Calculations on Sc5MgCo4 [P4/mmm] with r2SCAN meta-GGA yield a wavelength of the dip in reflectivity of 650 nm and a reflectivity at the dip wavelength of 45 %.

With r2SCAN with HSE06 band edges, we obtain for a C-for-Bi substitution in half-Heusler ScNiBi [F-43m] a charge-state transition level (0/−) referenced to the VBM of 0.01 eV and a charge-state transition level (0/−) under the CBM of 0.25 eV.

With r2SCAN meta-GGA, we obtain for Cu₂AuZnAl [P2₁/m] a zinc electric field gradient (V_zz) of -5.05 ×10²¹ V/m², a Zn-site field-gradient asymmetry parameter of 0.32, a magnitude of e²qQ/h at the Zn site of 14.9 MHz, a highest zero-field quadrupole resonance frequency of the Zn nuclei of 4.38 MHz, an aluminum electric field gradient (V_zz) of -1.59 ×10²¹ V/m² and an Al-site field-gradient asymmetry parameter of 0.58.

With r2SCAN meta-GGA, we obtain for YAu3F12 [R-3c] an E above hull of 3 meV per atom, an atomization energy per atom of 3.56 eV atom⁻¹, a calculated density of 6.19 g/cm3 and a DFT+SOC formation energy of -2.020 eV atom⁻¹.

Calculations on Ni₃AuSn₂ [P6/mmm] with PET-OMat-S (machine-learned potential) yield a polycrystalline shear modulus in the Voigt-Reuss-Hill approximation of 50.16 GPa, an E_VRH of 132.5 GPa, an elastic modulus C11 of 187.8 GPa, an elastic modulus C12 of 112.6 GPa, an elastic modulus C13 of 73.29 GPa and an elastic modulus C33 of 216.0 GPa.

Calculations on manganese molybdate [C2/m] with r2SCAN+U yield a bulk modulus K of 114 GPa.

With r2SCAN meta-GGA, we obtain for Rh₅Ir₆Cu [Immm] a Re ε_r at 633 nm wavelength of -32 and an imaginary part of the relative permittivity at 633 nm of 35.

With PET-MAD-S 1.6 (machine-learned potential), we obtain for AgCu₅ [P4/mmm] (at a pressure of 10 GPa) (remark: without LO-TO splitting) an ω_max(Γ) of 276 cm^-1.

Calculations on ordered Cd₀.₄Hg₀.₄Zn₀.₂Te [I-4m2] with DFT (PBEsol) (remark: doubtful: differences from other cells or methods may come from unequal k-meshes, smearings or other settings) yield a polycrystalline shear modulus in the Voigt-Reuss-Hill approximation of 15.11 GPa, an E_VRH of 40.57 GPa, an elastic modulus C11 of 67.26 GPa, an elastic modulus C12 of 25.32 GPa, an elastic modulus C13 of 36.94 GPa and an elastic modulus C33 of 54.84 GPa.

Calculations on LaMgGa [Pnma] with r2SCAN meta-GGA yield an orbital-resolved DOS at E_F for La 5d (eV⁻¹ per La atom) of 0.36, an orbital-resolved DOS at E_F for La 4f (eV⁻¹ per La atom) of 0.047, an orbital-resolved DOS at E_F for Ga 4s (eV⁻¹ per Ga atom) of 0.015 and an orbital-resolved DOS at E_F for Ga 4p (eV⁻¹ per Ga atom) of 0.22.

Calculations on melt-quenched amorphous Zn–In–Sn–O (28.1 at.% Zn, 11.6 at.% In, 4.9 at.% Sn and 55.4 at.% O) with r2SCAN+rVV10 (remark: a learned potential made the glass) yield a c_v (harmonic, 500 K) of 0.492 J/(g K) and a c_v (harmonic, 600 K) of 0.505 J/(g K).

With r2SCAN meta-GGA, we obtain for SrLaIn [P6₃/mmc] a volume-normalized absorption cross section of a small nanosphere in water (400–700 nm) of 21 μm²/μm³ and a volume-normalized absorption cross section of a small nanosphere in water (700–1350 nm) of 4.6 μm²/μm³.